{"compound": "LiSc4AlO8", "space_group": "No. 186", "system": "non-spin-polarized", "method": "r2SCAN+U", "density [g/cm³]": 3.63}
{"compound": "ScTiNi2", "space_group": "P4/mmm", "method": "GGA-PBEsol", "formation energy [eV/atom]": -0.44}
{"compound": "RaSn2O2(OH)2", "space_group": "No. 11", "method": "r2SCAN+rVV10", "field gradient Vzz (Ra) [×10²¹ V/m²]": -22.3, "field gradient's asymmetry (Ra)": 0.61}
{"compound": "Ra(NH3)2(BH4)2", "space_group": "Pnc2", "method": "r2SCAN + spin-orbit coupling", "valence spin splitting [meV]": 0.00, "conduction spin splitting [meV]": 0.00}
{"compound": "Gd6MoO12", "space_group": "No. 148", "system": "300 K", "method": "r²SCAN", "lattice thermal conductivity (a) [W/(m K)]": 3.0, "lattice thermal conductivity (b) [W/(m K)]": 3.0, "lattice thermal conductivity (c) [W/(m K)]": 3.8}
{"compound": "ordered Nb0.25Ta0.75", "space_group": "No. 71", "system": "P = 8 GPa", "method": "rSCAN", "computed band gap [eV]": 0.00}
{"compound": "TlGeF3", "space_group": "No. 11", "method": "r2SCAN+rVV10", "field gradient Vzz (Tl) [×10²¹ V/m²]": -1.76, "field gradient's asymmetry (Tl)": 0.58, "field gradient Vzz (Ge) [×10²¹ V/m²]": -19.0, "field gradient's asymmetry (Ge)": 0.03, "quadrupole coupling size (Ge) [MHz]": 90.1, "highest NQR line (Ge) [MHz]": 15.0}
{"compound": "Ti6IrPd5", "space_group": "No. 71", "method": "r²SCAN", "states at the Fermi level [per eV per atom]": 0.75}
{"compound": "Ti2CuIn", "space_group": "No. 123", "method": "r²SCAN", "net magnetic moment [μB/atom]": 0.00}
{"compound": "Rb2CuVS4", "space_group": "No. 70", "method": "r2SCAN+rVV10", "mean electron effective mass [m_e]": 3.70}
{"compound": "HfZrCdC", "space_group": "C2/m", "system": "2 + 2 superlattice", "method": "GGA-PBEsol", "volume [Å³/atom]": 16.9}
{"compound": "TiP2S6", "space_group": "No. 43", "system": "300 K", "method": "r²SCAN", "cubic forces at classical thermal displacements percent of harmonic": 17, "four phonon percent of heat carrying phonons scattering": 17, "tunnelling percent of conductivity": 7}
{"compound": "Y4IrSe2", "space_group": "Cmcm", "method": "r2SCAN+rVV10", "formation energy [eV/atom]": -1.43}
{"compound": "Ti2Pd9Ge", "space_group": "No. 123", "method": "r²SCAN", "permittivity at 633 nm (ε1)": 2.5, "permittivity at 633 nm (ε2)": 41}
{"compound": "ordered ScBiTe0.75Se0.25", "space_group": "No. 107", "method": "r²SCAN", "density of states within about 0.4 eV of the Fermi level [states/eV per atom]": 0.310}
{"compound": "Rb3CePm2Se6", "space_group": "No. 12", "method": "r2SCAN+rVV10", "remark": "4f levels left out", "energy above hull [meV/atom]": 0.0, "density [g/cm³]": 5.00, "net moment without the 4f moments of Pm [μB per formula unit]": 1}
{"compound": "Ti5PdZn4", "space_group": "No. 47", "method": "r²SCAN", "resistivity times mean free path along worst axis [×10⁻¹⁶ Ω m²]": 17.6}
{"compound": "HfS2/MoTe2 vdW heterojunction", "method": "r2SCAN+rVV10", "binding energy [meV/Å²]": 15.74, "spacing [Å]": 3.592, "interface dipole [eV]": 0.157}
{"compound": "NiPt3B2", "space_group": "No. 6", "method": "r²SCAN", "resistivity times mean free path along worst axis [×10⁻¹⁶ Ω m²]": 18.5}
{"compound": "CaSc2Te4", "space_group": "P2/m", "method": "r2SCAN + spin-orbit coupling", "remark": "The undoped crystal's own electrons and holes change the coefficient by 10 μV/K or more up to 10¹⁸ per cm³ at 300 K, up to 10¹⁹ at 600 K and up to 10²⁰ at 900 K, and the second set's often at heavier doping and lower temperature too. Those values hang on the gap, and on giving electrons and holes the same relaxation time. r2SCAN usually makes a gap too narrow. HSE06 gives these bands a gap of 0.54 eV", "undoped Seebeck coefficient (third, 300 K) [μV/K]": 20, "undoped Seebeck coefficient (third, 600 K) [μV/K]": -42, "undoped Seebeck coefficient (third, 900 K) [μV/K]": -59}
{"compound": "NbAgZn6", "space_group": "No. 123", "method": "r²SCAN", "mean Bader charge (Nb) [e]": 0.74, "mean Bader charge (Ag) [e]": -0.35, "mean Bader charge (Zn) [e]": -0.06}
{"compound": "Li4TbHo3Te8", "space_group": "No. 166", "method": "r2SCAN+rVV10", "remark": "4f levels left out", "energy above hull [meV/atom]": 0.0, "density [g/cm³]": 6.28, "formation energy with spin-orbit coupling [eV/atom]": -1.507}
{"compound": "NbI4", "space_group": "Cmc21", "method": "r2SCAN+rVV10", "distance to the next valence band [eV]": 0.00}
{"compound": "YNi5 contact on AlGaN2(0001)", "method": "r2SCAN with HSE06 band edges", "remark": "this method failed its lab check", "electron barrier [eV]": 2.22, "hole barrier [eV]": 1.96}
{"compound": "Ga2TaSbO8", "space_group": "No. 65", "system": "neutral gallium-site vacancy, supercell size: 24 atoms", "method": "RS-DDH", "computed gap between filled and empty levels [eV]": 2.416, "net spin moment of the cell [μB]": 3, "largest spin moment on one atom [μB]": 0.739}
{"compound": "Ge2PN3", "space_group": "No. 4", "method": "revTPSS", "mean electron effective mass [m_e]": 0.54}
{"compound": "FeSe2F2", "space_group": "No. 65", "method": "r2SCAN+rVV10", "plasma frequency [eV]": 4.32, "rms Fermi velocity [×10⁵ m/s]": 5.47, "resistivity times mean free path [×10⁻¹⁶ Ω m²]": 19.7, "lowest plasma frequency [eV]": 1.03, "highest plasma frequency [eV]": 5.26, "resistivity times mean free path along best axis [×10⁻¹⁶ Ω m²]": 14.3}
{"compound": "Fr5AgO2Se", "space_group": "P4/mmm", "method": "r2SCAN+rVV10", "electron density of states mass [m_e]": 0.43, "effective density of conduction states at 300 K [per cm³]": 7.2e+18, "distance to the next conduction band [eV]": 1.42, "hole mass [m_e]": 1.7, "hole density of states mass [m_e]": 7.9, "effective density of valence states at 300 K [per cm³]": 5.5e+20}
{"compound": "rock salt PbSe", "observed": "band gap 0.27 eV (cubic, 300 K)", "method": "PBE0", "computed band gap [eV]": 1.32}
{"compound": "Sr2RuRh3Si4", "space_group": "No. 115", "method": "r²SCAN", "unscreened plasma energy of free electrons [eV]": 3.73, "least unscreened plasma energy over polarisations [eV]": 3.40, "lowest plasmon [eV]": 14.48, "sunlight absorbed by an opaque piece [%]": 49, "daylight through a 10 nm film [%]": 34, "width of hyperbolic range [eV]": 0.00}
{"compound": "MoPt2Au2", "space_group": "No. 164", "method": "EAM (force field)", "volume [Å³/atom]": 16.0}
{"compound": "Na3HgF6", "space_group": "R3", "method": "HSE06", "volume [Å³/atom]": 14.7}